Simulation summary

Li8Cr2O9 (P-1); r2SCAN (remark: the magnetic order is undecided); net magnetic moment μ 0.11 Bohr magnetons per atom
Cr3Ge5O16 (Imm2); r2SCAN+U (remark: the magnetic order is undecided); net magnetic moment μ 0.25 Bohr magnetons per atom
BeB2C2 (Pbcm, No. 57); r2SCAN; net magnetic moment μ 0.00 Bohr magnetons per atom
YAl2AsSe6 (P1, No. 1); r2SCAN+rVV10; net magnetic moment μ 0.00 Bohr magnetons per atom
ZnS2O7 (P-1); r2SCAN; net magnetic moment μ 0.00 Bohr magnetons per atom
Ag2RuSbO6 (C2, No. 5); r2SCAN; net magnetic moment μ 0.00 Bohr magnetons per atom
LaNi2Zn (Pnma); PBE; net magnetic moment μ 0.00 Bohr magnetons per atom
CuZnS4 (P21/c); r2SCAN; net magnetic moment μ 0.00 Bohr magnetons per atom